DFT results

Mg4In5Ga (P4/mmm) by r²SCAN -> width of hyperbolic range 0.00 eV, mean interband ε2 from 800 to 2500 nm 57